Calculated properties

DFT (r2SCAN) predicts that Al1 Hf1 Mo1 Ti1 (F4̄3m, no. 216) has a unit cell volume of 275.8 Å³ and a number of atoms in the cell of 16.
PET-OMat-S (machine-learned potential) gives AgCu2Al3 (P2/m) a unit cell volume (Z = 1) of 87.82 Å³.
PET-OMat-S (machine-learned potential) predicts that Co1 Gd1 Si3 (Fmm2, no. 42) has a unit cell volume of 317.1 Å³, a number of atoms in the cell of 20 and a volume per atom of 15.86 Å³.
DFT-PBEsol gives Au1 Na1 Se2 Te1 (C2/c, no. 15) a unit cell volume (20 atoms) of 518.7 Å³.
r2SCAN+D3(BJ)-ATM predicts that Cd1 S2 Te3 Zn4 (Cm, no. 8) has a unit cell volume of 509.8 Å³ and a number of formula units Z of 2.
DFT (r2SCAN) predicts that KNaTaWO6 (R3m) has a unit cell volume (hexagonal axes, 60 atoms) of 729.6 Å³ and a volume per atom of 12.16 Å³.
DFT-PBEsol predicts that Mo2 Nb1 W1 (C2/m, no. 12) has a unit cell volume of 127.1 Å³, a number of atoms in the cell of 8 and a volume per atom of 15.89 Å³.
DFT-PBEsol gives Cu2 Ge1 Mg1 S2 Te2 (C2, no. 5) a unit cell volume of 368.6 Å³ and a number of formula units Z of 2.